DFT results

According to r²SCAN, Ga2Zn6Mn (space group C2/m, #12) has a ρλ along the worst axis of 18.0 ×10⁻¹⁶ Ω m².
According to r²SCAN, SnRhMn (space group P63/mmc, #194) has a ρλ along the worst axis of 12.2 ×10⁻¹⁶ Ω m² and a degree of spin polarization of the current of 24 %.
At the r²SCAN level, In3CuSr2 (space group Fmmm, #69) shows a ρλ along the worst axis of 25.5 ×10⁻¹⁶ Ω m².
According to r²SCAN, GaSc4SbN (space group Cmcm, #63) has a ρλ along the worst axis of 42.9 ×10⁻¹⁶ Ω m² and a degree of spin polarization of the current of 23 %.
At the r²SCAN level, Mg3Zn2Ga2 (space group Immm) shows a ρλ along the worst axis of 19.5 ×10⁻¹⁶ Ω m².
At the r²SCAN level, Pt8Ni2Cr (space group C2/m, #12) shows a ρλ along the worst axis of 13.5 ×10⁻¹⁶ Ω m² and a degree of spin polarization of the current of -30 %.
At the r²SCAN level, Sn2PdRuMg2Li2 (space group P-4m2, #115) shows a ρλ along the worst axis of 15.4 ×10⁻¹⁶ Ω m².
At the r²SCAN level, Rh2Sc7Te2 (space group Imm2, #44) shows a ρλ along the worst axis of 81.6 ×10⁻¹⁶ Ω m².
At the r²SCAN level, CoMgSc2C (space group P4/mmm, #123) shows a ρλ along the worst axis of 65.6 ×10⁻¹⁶ Ω m².
According to r²SCAN, Ni2RhGa (space group P4/mmm) has a ρλ along the worst axis of 9.44 ×10⁻¹⁶ Ω m² and a degree of spin polarization of the current of 19 %.
According to r²SCAN, SrLaZn2 (space group P4/mmm) has a ρλ along the worst axis of 34.2 ×10⁻¹⁶ Ω m² and a degree of spin polarization of the current of -11 %.
At the r²SCAN level, FeW2Ta3 (space group P4/mmm, #123) shows a ρλ along the worst axis of 19.4 ×10⁻¹⁶ Ω m².
At the r²SCAN level, Ga2Mg2Sr2Ba (space group R-3m, #166) shows a ρλ along the worst axis of 59.8 ×10⁻¹⁶ Ω m².
According to r²SCAN, Y3Ag2Ga3 (space group Cmcm) has a ρλ along the worst axis of 42.4 ×10⁻¹⁶ Ω m².
According to r²SCAN, Sn4Au2Ba3 (space group C2/m, #12) has a ρλ along the worst axis of 98.9 ×10⁻¹⁶ Ω m².
At the r²SCAN level, Pb3NiLu5 (space group P63/mcm, #193) shows a ρλ along the worst axis of 32.1 ×10⁻¹⁶ Ω m².
According to r²SCAN, CaZnGe (space group Pnma) has a ρλ along the worst axis of 110 ×10⁻¹⁶ Ω m².
According to r²SCAN, ScZrGa4 (space group Imm2) has a ρλ along the worst axis of 31.4 ×10⁻¹⁶ Ω m².
According to r²SCAN, Nb2RhZn (space group P4/mmm) has a ρλ along the worst axis of 10.7 ×10⁻¹⁶ Ω m².
At the r²SCAN level, Ir2TiMg2 (space group Cmmm, #65) shows a ρλ along the worst axis of 30.6 ×10⁻¹⁶ Ω m².
According to r²SCAN, PtSc3Si3 (space group C2/m, #12) has a ρλ along the worst axis of 31.4 ×10⁻¹⁶ Ω m².
At the r²SCAN level, Al6ZrHf (space group I4mm, #107) shows a ρλ along the worst axis of 29.7 ×10⁻¹⁶ Ω m².
According to r²SCAN, Sn3InRh4Ba2 (space group P-4m2, #115) has a ρλ along the worst axis of 37.0 ×10⁻¹⁶ Ω m².
According to r²SCAN, Ni3Fe3B2 (space group P21, #4) has a ρλ along the worst axis of 20.3 ×10⁻¹⁶ Ω m² and a degree of spin polarization of the current of 64 %.
At the r²SCAN level, Ni2ScLaAs2 (space group P-3m1, #164) shows a ρλ along the worst axis of 35.0 ×10⁻¹⁶ Ω m².
At the r²SCAN level, V6MnGa5 (space group Cmmm) shows a ρλ along the worst axis of 52.4 ×10⁻¹⁶ Ω m².
At the r²SCAN level, PtLa2NaO6 (space group P21/c, #14) shows a ρλ along the worst axis of 313 ×10⁻¹⁶ Ω m² and a degree of spin polarization of the current of -97 %.
At the r²SCAN level, Sc4Ni3Ga16 (space group P4/mmm) shows a ρλ along the worst axis of 41.4 ×10⁻¹⁶ Ω m².
According to r²SCAN, TaNi7P2 (space group I4/mmm) has a ρλ along the worst axis of 31.2 ×10⁻¹⁶ Ω m².
At the r²SCAN level, Zr3CoNiCuAl3 (space group P-6) shows a ρλ along the worst axis of 171 ×10⁻¹⁶ Ω m².
At the r²SCAN level, Sc4SbSe2S (space group P2/m) shows a ρλ along the worst axis of 26.0 ×10⁻¹⁶ Ω m².
According to r²SCAN, PdNbP2 (space group Pnma, #62) has a ρλ along the worst axis of 38.8 ×10⁻¹⁶ Ω m².